Computed values

r2SCAN+rVV10 predicts that KTl<sub>2</sub>PaS<sub>4</sub> in P2/m has a density-of-states mass of conduction electrons of 5.0 m₀, a N<sub>c</sub> at 300 K of 2.8e+20 per cm³, a splitting between the lowest and second-lowest conduction bands of 0.10 eV, a hole effective mass of 0.77 m₀, a valence-band density-of-states effective mass of 0.99 m₀ and an effective DOS N<sub>v</sub> (T = 300 K) of 2.5e+19 per cm³.

r2SCAN+rVV10 gives C8H12Cl3N5Os in C2/c a density-of-states mass of conduction electrons of 10 m₀, a N<sub>c</sub> at 300 K of 8.2e+20 per cm³, a splitting between the lowest and second-lowest conduction bands of 0.00 eV, a hole effective mass of 14 m₀, a valence-band density-of-states effective mass of 11 m₀ and an effective DOS N<sub>v</sub> (T = 300 K) of 8.8e+20 per cm³.

r2SCAN+rVV10 gives Tl<sub>2</sub>AgNp<sub>3</sub>S<sub>8</sub> in Cm a density-of-states mass of conduction electrons of 3.0 m₀, a N<sub>c</sub> at 300 K of 1.3e+20 per cm³, a splitting between the lowest CB and the next like-spin CB of 0.65 eV, a hole effective mass of 2.9 m₀, a valence-band density-of-states effective mass of 5.6 m₀ and an effective DOS N<sub>v</sub> (T = 300 K) of 3.3e+20 per cm³.

r2SCAN+rVV10 gives C<sub>2</sub>H<sub>12</sub>F<sub>6</sub>N<sub>2</sub>Si in C2/c a density-of-states mass of conduction electrons of 1.1 m₀, a N<sub>c</sub> at 300 K of 2.7e+19 per cm³, a splitting between the lowest and second-lowest conduction bands of 0.99 eV, a hole effective mass of 45 m₀, a valence-band density-of-states effective mass of 22 m₀ and an effective DOS N<sub>v</sub> (T = 300 K) of 2.6e+21 per cm³.

r2SCAN predicts that NaAgS<sub>2</sub>O<sub>3</sub>·H<sub>2</sub>O in Pc has a density-of-states mass of conduction electrons of 0.48 m₀, a N<sub>c</sub> at 300 K of 8.3e+18 per cm³, a splitting between the lowest and second-lowest conduction bands of 0.23 eV, a hole effective mass of 1.9 m₀, a valence-band density-of-states effective mass of 3.0 m₀ and an effective DOS N<sub>v</sub> (T = 300 K) of 1.3e+20 per cm³.

r2SCAN gives Pr<sub>6</sub>MoO<sub>12</sub> in R-3 a density-of-states mass of conduction electrons of 13 m₀, a N<sub>c</sub> at 300 K of 1.2e+21 per cm³, a splitting between the lowest and second-lowest conduction bands of 0.03 eV, a hole effective mass of 3.7 m₀, a valence-band density-of-states effective mass of 11 m₀ and an effective DOS N<sub>v</sub> (T = 300 K) of 9.1e+20 per cm³.

r2SCAN gives In(SeO<sub>3</sub>)(OH) in P-1 a density-of-states mass of conduction electrons of 2.1 m₀, a N<sub>c</sub> at 300 K of 7.8e+19 per cm³, a splitting between the lowest and second-lowest conduction bands of 0.23 eV, a hole effective mass of 5.7 m₀, a valence-band density-of-states effective mass of 4.3 m₀ and an effective DOS N<sub>v</sub> (T = 300 K) of 2.2e+20 per cm³.

r2SCAN+rVV10 predicts that (CH<sub>3</sub>NH<sub>3</sub>)<sub>2</sub>NaRuCl<sub>6</sub> in C2/m has a density-of-states mass of conduction electrons of 7.0 m₀, a N<sub>c</sub> at 300 K of 4.6e+20 per cm³, a splitting between the lowest CB and the next like-spin CB of 1.47 eV, an E<sub>CBM</sub>(opposite spin) − E<sub>CBM</sub> of 1.29 eV, a hole effective mass of 7.1 m₀ and a valence-band density-of-states effective mass of 4.1 m₀.

r2SCAN+U gives HoYCr<sub>2</sub>O<sub>8</sub> in F222 a density-of-states mass of conduction electrons of 5.9 m₀, a N<sub>c</sub> at 300 K of 3.6e+20 per cm³, a splitting between the lowest CB and the next like-spin CB of 0.25 eV, an E<sub>CBM</sub>(opposite spin) − E<sub>CBM</sub> of 0.65 eV, a hole effective mass of 5.5 m₀ and a valence-band density-of-states effective mass of 7.7 m₀.

r2SCAN predicts that PbMgHg<sub>2</sub>F<sub>8</sub> in P2/m has a density-of-states mass of conduction electrons of 2.8 m₀, a N<sub>c</sub> at 300 K of 1.2e+20 per cm³, a splitting between the lowest and second-lowest conduction bands of 1.31 eV, a hole effective mass of 2.8 m₀, a valence-band density-of-states effective mass of 4.3 m₀ and an effective DOS N<sub>v</sub> (T = 300 K) of 2.3e+20 per cm³.

r2SCAN+rVV10 gives SrCa<sub>2</sub>SnSe<sub>4</sub> in P2/m a density-of-states mass of conduction electrons of 0.49 m₀, a N<sub>c</sub> at 300 K of 8.7e+18 per cm³, a splitting between the lowest and second-lowest conduction bands of 0.03 eV, a hole effective mass of 0.82 m₀, a valence-band density-of-states effective mass of 1.1 m₀ and an effective DOS N<sub>v</sub> (T = 300 K) of 2.8e+19 per cm³.

r2SCAN predicts that NaCuCl<sub>2</sub> in Pnma has a density-of-states mass of conduction electrons of 0.59 m₀, a N<sub>c</sub> at 300 K of 1.1e+19 per cm³, a splitting between the lowest and second-lowest conduction bands of 0.57 eV, a hole effective mass of 4.7 m₀, a valence-band density-of-states effective mass of 8.3 m₀ and an effective DOS N<sub>v</sub> (T = 300 K) of 6e+20 per cm³.